DFT results

AlCoZr4 in P4/mcc was studied in r2SCAN, where its resistivity times mean free path along worst axis equals 23.9 ×10⁻¹⁶ Ω m².

Within r2SCAN+rVV10, Pm-3m ScAl3(111) on R-3c InF3(01-12) is found to have a shortest distance across of 1.83 Å and an interface dipole of -0.0555 eV.